Simulation summary

At the r²SCAN level, Li₂CaPuF₈ (I4̄, tetragonal) shows a m_e* (DOS) of 44 m₀, a N_C (300 K) of 7.4e+21 cm^-3, an energy separation to the next conduction band of the same spin of 0.00 eV, a separation between the spin-up and spin-down conduction band minima of 0.94 eV, a DOS effective mass m*_DOS (holes) of 24 m₀ and a N_V (300 K) of 2.9e+21 cm^-3.